Simulation summary

| Formula | Symmetry | System | Method | Remark | Result |
|---|---|---|---|---|---|
| BaPt2S3 | P4_12_12, no. 92 | lanthanum replacing barium, growth conditions giving the lowest defect formation energy | r2SCAN with HSE06 band edges | - | E_form at the VBM (q = +1) 0.05 eV; E_form at the VBM (q = 0) 2.07 eV |
| La3SbS6 | Cmc2_1, no. 36 | lanthanum self-interstitial, growth conditions giving the lowest defect formation energy | r2SCAN+rVV10 with HSE06 band edges | further charges may be stable | E_form at the VBM (q = +1) 1.79 eV |
| ordered Sn0.5Ge0.5Te | R3m, no. 160 | germanium self-interstitial, growth conditions giving the lowest defect formation energy | r2SCAN+rVV10 with HSE06 band edges | further charges may be stable | E_form at the VBM (q = +2) 1.60 eV; E_form at the VBM (q = +1) 1.51 eV; E_form at the VBM (q = 0) 0.83 eV |
| Sr2ZnBiP | P21/m | C on Bi's site, in the growth that favours it most | r2SCAN+rVV10 with HSE06 band edges | - | E_form at the VBM (q = +1) 3.95 eV; E_form at the VBM (q = 0) 3.80 eV; E_form at the VBM (q = -1) 3.81 eV |
| RbTi2Br9 | P2/c, no. 13 | vanadium replacing titanium, chemical potential limit: equilibrium with host decomposition phases | r2SCAN+rVV10 with HSE06 band edges | - | E_form at the VBM (q = +1) 0.59 eV; E_form at the VBM (q = 0) 1.20 eV; E_form at the VBM (q = -1) 2.95 eV |
| Ba2VN3 | Cmce, no. 64 | hydrogen at an interstitial site, growth conditions giving the lowest defect formation energy | r2SCAN with HSE06 band edges | - | E_form at the VBM (q = +1) -0.75 eV; E_form at the VBM (q = -1) 3.07 eV |
| SrCuInS3 | P2_1/m, no. 11 | strontium-on-indium antisite, growth conditions giving the lowest defect formation energy | r2SCAN with HSE06 band edges | further charges may be stable | E_form at the VBM (q = -1) 1.00 eV |
| α-PtO2 | P6_3mc, no. 186 | nitrogen replacing oxygen, 2b: 1/3, 2/3, 0.39, μ_i fixed by equilibrium with the host's decomposition phases | r2SCAN+rVV10 with HSE06 band edges | - | E_form at the VBM (q = +1) 2.43 eV; E_form at the VBM (q = 0) 3.04 eV; E_form at the VBM (q = -1) 4.94 eV |
| double perovskite Ba2TmNbO6 | - | hydrogen at an interstitial site, growth conditions giving the lowest defect formation energy | r2SCAN with HSE06 band edges | - | E_form at the VBM (q = +1) -1.49 eV; E_form at the VBM (q = -1) 6.25 eV |
| antifluorite Be2C | - | vanadium replacing beryllium, growth conditions giving the lowest defect formation energy | r2SCAN with HSE06 band edges | - | E_form at the VBM (q = +3) 2.38 eV; E_form at the VBM (q = +2) 2.67 eV; E_form at the VBM (q = +1) 3.24 eV; E_form at the VBM (q = 0) 4.87 eV; E_form at the VBM (q = -1) 6.95 eV; E_form at the VBM (q = -2) 9.39 eV |
| In2AlSb3 | I-4m2 | Al on In's site, in the growth that favours it most | r2SCAN+rVV10 with HSE06 band edges | - | E_form at the VBM (q = 0) 0.06 eV |
| La2(SeO3)3 | Pnma, no. 62 | carbon replacing oxygen, 8d site (0.06, 0.66, 0.76), growth conditions most favorable to the defect | r2SCAN with HSE06 band edges | further charges may be stable | E_form at the VBM (q = +4) -2.79 eV; E_form at the VBM (q = +3) -1.23 eV; E_form at the VBM (q = +1) 1.26 eV; E_form at the VBM (q = 0) 3.46 eV |